Calculated properties

SrScAs in I4/mmm, No. 139, (100) surface plane, 6.6 Å thin film by r2SCAN+SOC → work function 3.01 eV
a-Zr0.1667Si0.1667O0.6667, substitutional nitrogen impurity at the oxygen site, site-averaged, E_F − E_VBM = 0, reservoirs: N2 molecules and O2 molecules by HSE06 hybrid DFT (remark: this method failed its lab check; a learned potential made the glass) → formation energy (charge +1) 3.32 eV, formation energy (charge 0) 5.31 eV, formation energy (charge -1) 7.50 eV
Y2Ir4GaGe3 in P-4m2, No. 115 by r2SCAN meta-GGA → plasma frequency 3.90 eV, rms Fermi velocity 4.31 ×10⁵ m/s, resistivity times mean free path 15.4 ×10⁻¹⁶ Ω m², lowest plasma frequency 2.87 eV, highest plasma frequency 4.33 eV, resistivity times mean free path along best axis 13.2 ×10⁻¹⁶ Ω m²
La3Pd4In7 in C2/m, No. 12 by r2SCAN meta-GGA → resistivity times mean free path along worst axis 35.7 ×10⁻¹⁶ Ω m²
Sn2OF5 in C2/m, No. 12 by r2SCAN meta-GGA → shear modulus 26 GPa, Young's modulus 68 GPa
Ba5Sr4Ca4 in Cm, No. 8 by r2SCAN meta-GGA → net magnetic moment 0.06 μB/atom
CaNiGa4 in Cmcm by r2SCAN meta-GGA → elastic constant (C11) 150 GPa, elastic constant (C12) 33.7 GPa, elastic constant (C13) 63.4 GPa, elastic constant (C22) 142 GPa, elastic constant (C23) 45.2 GPa, elastic constant (C33) 116 GPa
Sc3ZrO in P4/mmm, No. 123, (100) surface plane by PET-MAD → adsorption energy of whole NH3 by a learned potential, which relaxed the structures -0.95 eV